compound	space group	method	result
Ta2Co3Rh3	Pmmm	r²SCAN	unscreened plasma energy of free electrons 4.01 eV; least unscreened plasma energy over polarisations 3.29 eV; lowest plasmon 15.54 eV; sunlight absorbed by an opaque piece 41 %; daylight through a 10 nm film 9 %; width of hyperbolic range 0.00 eV
tetragonal Ta-Nb-Mn-Ru compound TaNbMnRu	#99	r²SCAN	unscreened plasma energy of free electrons 4.13 eV; least unscreened plasma energy over polarisations 3.23 eV; lowest plasmon 10.87 eV; sunlight absorbed by an opaque piece 41 %; daylight through a 10 nm film 14 %; width of hyperbolic range 0.00 eV
trigonal Sc-Pd-In-Ga compound ScPd₂InGa₂	#164	r²SCAN	unscreened plasma energy of free electrons 5.74 eV; lowest plasmon 12.85 eV; plasmonic quality −ε1/ε2 at 633 nm 0.66; sunlight absorbed by an opaque piece 36 %; daylight through a 10 nm film 35 %; width of hyperbolic range 0.00 eV
rocksalt plutonium arsenide	-	r2SCAN+rVV10	unscreened plasma energy of free electrons 1.70 eV; lowest plasmon 12.22 eV; sunlight absorbed by an opaque piece 62 %; daylight through a 10 nm film 40 %; mean interband ε2 from 800 to 2500 nm 16
monoclinic P1 Se1 Te2 Y4	#10	r2SCAN+rVV10	unscreened plasma energy of free electrons 3.29 eV; least unscreened plasma energy over polarisations 2.41 eV; lowest plasmon 16.41 eV; sunlight absorbed by an opaque piece 56 %; daylight through a 10 nm film 57 %; width of hyperbolic range 0.67 eV
tetragonal lanthanum hydride La₂H₅	#141	r²SCAN	unscreened plasma energy of free electrons 2.29 eV; least unscreened plasma energy over polarisations 1.84 eV; lowest plasmon 9.76 eV; sunlight absorbed by an opaque piece 73 %; daylight through a 10 nm film 76 %; width of hyperbolic range 0.02 eV
tetragonal Ba-Ca-Mg compound BaCaMg	#107	r²SCAN	unscreened plasma energy of free electrons 2.98 eV; least unscreened plasma energy over polarisations 2.63 eV; lowest plasmon 8.25 eV; plasmonic quality −ε1/ε2 at 633 nm 0.91; sunlight absorbed by an opaque piece 36 %; daylight through a 10 nm film 51 %
AlB2-type gadolinium diboride	-	r²SCAN	unscreened plasma energy of free electrons 5.07 eV; least unscreened plasma energy over polarisations 4.94 eV; lowest plasmon 17.25 eV; sunlight absorbed by an opaque piece 55 %; daylight through a 10 nm film 40 %; width of hyperbolic range 0.00 eV